Calculated properties

Crystal, Symmetry, experiment, Functional, Result
Tb3Sb2Te, #15, -, "r²SCAN+rVV10, harmonic", "ω_max (r2SCAN) 159 cm-1; DFT (r2SCAN) vibrational entropy at T = 298 K 258.6 J/(mol K); softest unstable phonon frequency calculated with the r2SCAN functional (negative, or 0 if there is none) 0 cm-1; r2SCAN rms vibrational amplitude of Te per Cartesian direction at 0 K 0.0365 Å; centroid of the Te-projected phonon DOS calculated with r2SCAN 114 cm-1; mean force constant of Te (r2SCAN) 105 N/m"
KNaPtTe2, #36, -, "r²SCAN+rVV10, harmonic", "ω_max (r2SCAN) 191 cm-1; DFT (r2SCAN) vibrational entropy at T = 298 K 216.0 J/(mol K); softest unstable phonon frequency calculated with the r2SCAN functional (negative, or 0 if there is none) 0 cm-1; r2SCAN rms vibrational amplitude of Te per Cartesian direction at 0 K 0.0408 Å; centroid of the Te-projected phonon DOS calculated with r2SCAN 112 cm-1; mean force constant of Te (r2SCAN) 114 N/m"
MgHg2CdSe4, #121, -, "r²SCAN+rVV10, harmonic", "ω_max (r2SCAN) 294 cm-1; DFT (r2SCAN) vibrational entropy at T = 298 K 355.2 J/(mol K); softest unstable phonon frequency calculated with the r2SCAN functional (negative, or 0 if there is none) 0 cm-1; centroid of the Mg-projected phonon DOS calculated with r2SCAN 247 cm-1; mean force constant ⟨F⟩ of magnesium calculated with r²SCAN including van der Waals interactions 96 N/m"
Zn5TeSe4, #119, -, "r²SCAN+rVV10, harmonic", "ω_max (r2SCAN) 243 cm-1; DFT (r2SCAN) vibrational entropy at T = 298 K 369 J/(mol K); softest unstable phonon frequency calculated with the r2SCAN functional (negative, or 0 if there is none) 0 cm-1; r2SCAN rms vibrational amplitude of Te per Cartesian direction at 0 K 0.0385 Å; centroid of the Te-projected phonon DOS calculated with r2SCAN 125 cm-1; mean force constant of Te (r2SCAN) 147 N/m"
Y3NiSn3, #12, -, "r²SCAN+rVV10, harmonic", "ω_max (r2SCAN) 226 cm-1; DFT (r2SCAN) vibrational entropy at T = 298 K 270.9 J/(mol K); softest unstable phonon frequency calculated with the r2SCAN functional (negative, or 0 if there is none) 0 cm-1; r2SCAN rms vibrational amplitude of Sn per Cartesian direction at 0 K 0.0372 Å; centroid of the Sn-projected phonon DOS calculated with r2SCAN 122 cm-1; mean force constant of Sn (r2SCAN) 119 N/m"
SbSiTe3, #148, -, "r²SCAN+rVV10, harmonic", "ω_max (r2SCAN) 498 cm-1; DFT (r2SCAN) vibrational entropy at T = 298 K 213.0 J/(mol K); softest unstable phonon frequency calculated with the r2SCAN functional (negative, or 0 if there is none) 0 cm-1; r2SCAN rms vibrational amplitude of Sb per Cartesian direction at 0 K 0.0447 Å; centroid of the Sb-projected phonon DOS calculated with r2SCAN 92 cm-1; mean force constant of Sb (r2SCAN) 73 N/m"
La4ZnTe3, Cmmm, -, "r²SCAN+rVV10, harmonic", "ω_max (r2SCAN) 159 cm-1; DFT (r2SCAN) vibrational entropy at T = 298 K 355.2 J/(mol K); softest unstable phonon frequency calculated with the r2SCAN functional (negative, or 0 if there is none) 0 cm-1; RMS displacement of Zn along one axis at 0 K (r2SCAN+rVV10) 0.0506 Å; centroid of the Zn-projected phonon DOS calculated with r2SCAN 111 cm-1; mean force constant of Zn (r2SCAN) 50 N/m"
disilver sulfide (Ag2S), #63, Ag2S (P21/c): standard entropy = 144 J/(mol K) (298.15 K), "r²SCAN+rVV10, harmonic", "ω_max (r2SCAN) 314 cm-1; DFT (r2SCAN) vibrational entropy at T = 298 K 141.3 J/(mol K); softest unstable phonon frequency calculated with the r2SCAN functional (negative, or 0 if there is none) 0 cm-1; r2SCAN rms vibrational amplitude of Ag per Cartesian direction at 0 K 0.0575 Å; centroid of the Ag-projected phonon DOS calculated with r2SCAN 74 cm-1; mean force constant of Ag (r2SCAN) 62 N/m"
K2PtTe2, #36, -, "r²SCAN+rVV10, harmonic", "ω_max (r2SCAN) 188 cm-1; DFT (r2SCAN) vibrational entropy at T = 298 K 223.0 J/(mol K); softest unstable phonon frequency calculated with the r2SCAN functional (negative, or 0 if there is none) 0 cm-1; centroid of the Te-projected phonon DOS calculated with r2SCAN 110 cm-1; mean force constant of Te (r2SCAN) 111 N/m"